Calculated properties

With MS2, we obtain for Ni3Mg2Si Laves phase (-3% uniaxial deformation along [0001], cell otherwise fixed) a density of states within about 0.2 eV of the Fermi energy of 0.351 states/eV per atom.
Calculations on CuAu2Sn4 (space group C2/m) with DFT-r2SCAN yield a computed bandgap energy of 0.00 eV.
Calculations on triclinic Au5Tb2F21 (space group No. 2) with r²SCAN shifted to the HSE06 gap yield a RI at 589 nm (vibration direction 41° from b) of 1.64, a RI at 589 nm (vibration direction 50° from b) of 1.71 and an index of refraction at 589 nm along a principal axis tilted 33° from a of 1.72.
Calculations on a random solid solution of Gd2Si0.625Ge0.375O5 (space group No. 14) with DFT-HSE06 yield a computed bandgap energy of 6.12 eV.
With r²SCAN+U+rVV10, we obtain for tetragonal MnTl3Cl5 (space group No. 140) a largest spin magnetic moment in an atom-centered sphere of 4.31 μ_B.
With DFT-r2SCAN, we obtain for tetragonal AlPt4Pd4 (space group No. 139) a modulus of elasticity in shear of 64.9 GPa, a Young's modulus E of 177 GPa, a Poisson's ratio of 0.37, a crystallographic density Dx of 15.4 g/cm³, a hydrostatic bulk modulus of 224 GPa and a universal anisotropy index (5G_V/GR + KV/KR − 6) of 1.0.
Calculations on the Sb_{Se} defect in monoclinic Na3SiSe4 (space group No. 14) (4e site at (0.48, 0.15, 0.22), most favorable growth conditions for the defect) with r²SCAN+rVV10 with HSE06 band edges yield a formation energy at the VBM for charge state +1 of 1.29 eV, a formation energy at the VBM for charge state 0 of 2.14 eV and a formation energy at the VBM for charge state -1 of 3.79 eV.
Calculations on monoclinic CrBiCa2O6 (space group No. 11) (300 K) with r²SCAN+U yield a lattice thermal conductivity κL in the a direction of 3.4 W/m-K, a κL along b of 3.8 W/m-K and a κph ∥ c of 3.6 W/m-K.
With r²SCAN+rVV10, we obtain for cubic YPt3(100) on top of hexagonal HfB2(10-11) a work of separation of 4.51 J/m² and a shortest interatomic distance across the interface of 2.09 Å.
With DFT-PBEsol, we obtain for Cd2MgZn3S6 (space group P1) a mean electronic dielectric constant ε∞ of 5.808 and a directionally averaged long-wavelength refractive index of 2.410.
Calculations on orthorhombic In2RhEu (space group No. 63) with DFT-r2SCAN yield a zz component of the Eu electric-field-gradient tensor in its principal axis system of 9.51 ×10²¹ V/m², a ηQ(Eu) of 0.78, a Eu quadrupolar coupling constant CQ (absolute value) of 208 MHz, a highest zero-field quadrupole resonance frequency of the Eu nuclei of 56.9 MHz, a zz component of the Rh electric-field-gradient tensor in its principal axis system of 7.94 ×10²¹ V/m² and a ηQ(Rh) of 0.14.
Calculations on Fddd TiSi2(111) on P63/mmc WSe2(0001) with r²SCAN+rVV10 yield a shortest interatomic distance across the interface of 3.04 Å and an interface dipole potential step ΔV of 0.15 eV.